DFT results

1. P21/m TiS3(101) on Pna21 CdP2(100): r2SCAN+rVV10 separation work 0.409 J m-2, shortest interfacial contact distance 2.65 Å, dipole potential step across the interface 0.241 eV
2. orthorhombic MoP2(021) deposited on A15 Cr3Si(100): r2SCAN+rVV10 separation work 3.42 J m-2, shortest interfacial contact distance 2.11 Å, ΔΦ (MoP2 relative to Cr3Si) 0.692 eV
3. orthorhombic GeSe(100) deposited on rhombohedral ScBO3(10-14): r2SCAN+rVV10 separation work 0.44 J m-2, shortest interfacial contact distance 2.44 Å, dipole potential step across the interface 0.06 eV
4. cubic Ag3PO4(110) deposited on cubic CoCr2O4(110): r2SCAN+rVV10 separation work 1.20 J m-2, shortest interfacial contact distance 1.88 Å, dipole potential step across the interface 0.591 eV
5. cubic Ba2MgWO6(111) deposited on β-K2SO4(100): r2SCAN+rVV10 separation work 1.13 J m-2, shortest interfacial contact distance 2.46 Å, dipole potential step across the interface 0.24 eV
6. bcc Na(110) deposited on monoclinic MoO2(010): r2SCAN+rVV10 separation work 1.48 J m-2, shortest interfacial contact distance 2.18 Å, ΔΦ (Na relative to MoO2) -3.07 eV
7. tetragonal Ti5Te4(110) deposited on trigonal Ge2Sb2Te5(0001): r2SCAN+rVV10 (remark: this method failed a lab check: work of separation) separation work 0.44 J m-2
8. tetragonal ZnGeP2(110) deposited on tetragonal CuGaS2(110): r2SCAN+rVV10 separation work 1.71 J m-2, shortest interfacial contact distance 2.22 Å, dipole potential step across the interface -0.0209 eV
9. hexagonal LaGa2(10-11) deposited on MAX-phase Zr2InN(0001): r2SCAN+rVV10 separation work 2.91 J m-2, shortest interfacial contact distance 2.80 Å, ΔΦ (LaGa2 relative to Zr2InN) -0.85 eV
10. tetragonal PtS(101) deposited on cubic InP(110): r2SCAN+rVV10 separation work 1.26 J m-2, shortest interfacial contact distance 2.19 Å, dipole potential step across the interface 0.471 eV
11. hexagonal Zn(0001) deposited on trigonal BaMg2Sb2(0001): r2SCAN+rVV10 (remark: this method failed a lab check: work of separation) separation work 0.777 J m-2
12. R-3m MgAl2Se4(0001) on R-3 ZnTiO3(0001): r2SCAN+rVV10 separation work 0.38 J m-2, shortest interfacial contact distance 2.83 Å, dipole potential step across the interface -0.63 eV
13. Ta(110)/LiCl(001) interface: r2SCAN+rVV10 (remark: this method failed a lab check: a work of adhesion's change between two substrates) ideal work of separation (W_sep) 0.46 J m-2, adhesion work (no more than twice the surface energy of the metal) 0.46 J m-2, θc 147 degrees
14. TiAl(101)/Si-ended W5Si3(110) interface: r2SCAN+rVV10 (remark: this method failed its lab check) ideal work of separation (W_sep) 3.50 J m-2, adhesion work (no more than twice the surface energy of the metal) 3.50 J m-2, θc 45 degrees
15. P-4m2 AlInP2(112) [zincblende (110)] on Imma NiFe2O4(100) [spinel (110)]: r2SCAN+rVV10 separation work 1.78 J m-2, shortest interfacial contact distance 1.77 Å, dipole potential step across the interface -0.40 eV
16. fcc Pt(110) deposited on cubic Cu3TaS4(110), coincidence cell 2: r2SCAN+rVV10 (remark: this method failed a lab check: work of separation) separation work 2.41 J m-2
17. orthorhombic K2S3(100) deposited on X1-La2SiO5(10-1): r2SCAN+rVV10 separation work 0.708 J m-2, shortest interfacial contact distance 2.61 Å, dipole potential step across the interface 0.401 eV
18. chalcopyrite AgAlTe2(110) deposited on cubic GaSb(110): r2SCAN+rVV10 separation work 0.999 J m-2, shortest interfacial contact distance 2.65 Å, dipole potential step across the interface 0.0470 eV
19. C2/c LuNbO4(010) on I41/a CaMoO4(112): r2SCAN+rVV10 separation work 0.91 J m-2, shortest interfacial contact distance 2.30 Å, dipole potential step across the interface 0.37 eV
20. hexagonal GaS(0001) deposited on hexagonal LaBr3(10-10): r2SCAN+rVV10 separation work 0.149 J m-2, shortest interfacial contact distance 3.42 Å, dipole potential step across the interface -0.00139 eV
21. orthorhombic AlInN2(100) [wurtzite (11-20)] deposited on cubic CsAu(110): r2SCAN+rVV10 separation work 0.740 J m-2, shortest interfacial contact distance 2.80 Å, dipole potential step across the interface 1.36 eV
22. P6322 BaAl2O4(0001) on P63/mmc MoSe2(0001), fit 2: r2SCAN+rVV10 separation work 0.440 J m-2, shortest interfacial contact distance 2.73 Å, dipole potential step across the interface 0.374 eV
23. Pnma BaH2(011) on P42/mnm TiO2(110): r2SCAN+rVV10 separation work 1.38 J m-2, shortest interfacial contact distance 1.79 Å, dipole potential step across the interface -1.33 eV
24. monoclinic TiO(20-1) deposited on cubic CsPbBr3(100): r2SCAN+rVV10 (remark: this method failed a lab check: work of separation) separation work 1.03 J m-2
25. cubic ScS(100) deposited on trigonal Ta2C(01-11), coincidence cell 2: r2SCAN+rVV10 separation work 1.64 J m-2, shortest interfacial contact distance 2.36 Å, ΔΦ (ScS relative to Ta2C) -1.71 eV
26. P-62m NaO(10-10) on Fm-3m CaF2(110): r2SCAN+rVV10 separation work 0.95 J m-2, shortest interfacial contact distance 2.15 Å, dipole potential step across the interface 0.24 eV
27. hexagonal CdS(0001)B deposited on monoclinic Bi2Se3O10(100), coincidence cell 2: r2SCAN+rVV10 separation work 0.630 J m-2, shortest interfacial contact distance 2.36 Å, dipole potential step across the interface 0.211 eV
28. P63/mmc BaAgSb(0001) on P-3m1 HfSe2(0001): r2SCAN+rVV10 separation work 0.654 J m-2, shortest interfacial contact distance 3.18 Å, dipole potential step across the interface -3.26 eV
29. monoclinic Pt5Se4(001) deposited on tetragonal Sn(100): r2SCAN+rVV10 separation work 1.18 J m-2, shortest interfacial contact distance 2.72 Å, ΔΦ (Pt5Se4 relative to Sn) 1.24 eV
30. CdSb-type ZnAs(001) deposited on rhombohedral KTbS2(0001): r2SCAN+rVV10 separation work 0.22 J m-2, shortest interfacial contact distance 3.35 Å, dipole potential step across the interface 1.69 eV
31. tetragonal FeNi(100) deposited on cubic GaSb(110): r2SCAN+rVV10 (remark: this method failed a lab check: work of separation) separation work 2.91 J m-2
32. Ba(110)/TiSi(210) interface: r2SCAN+rVV10 (remark: this method failed its lab check) ideal work of separation (W_sep) 1.55 J m-2, adhesion work (no more than twice the surface energy of the metal) 0.80 J m-2, θc 0 degrees